Simulation summary

lutetium gallium oxide LuGaO3 (P63cm); HSE06; computed energy gap 4.60 eV
C7H9NOS (P21/c); HSE06; computed energy gap 4.70 eV